First-principles data

Compound, Theory, Remark, Allen-Feldman thermal conductivity (100 K) [W/(m K)], Allen-Feldman thermal conductivity (150 K) [W/(m K)], Allen-Feldman thermal conductivity (200 K) [W/(m K)], Allen-Feldman thermal conductivity (250 K) [W/(m K)], Allen-Feldman thermal conductivity (400 K) [W/(m K)], Allen-Feldman thermal conductivity (500 K) [W/(m K)]
"amorphous HfYAlZrOxNy (Hf:Y:Al:Zr = 40:23:21:16, O:N = 93:7)", r2SCAN+rVV10, a learned potential made the glass; this method failed its lab check; its conductivities tend to be low, 0.417, 0.587, 0.713, 0.805, 0.953, 0.999
amorphous As₃₁Te₆₉, r2SCAN+rVV10, a learned potential made the glass; this method failed its lab check; its conductivities tend to be low, 0.128, 0.132, 0.134, 0.134, 0.135, 0.135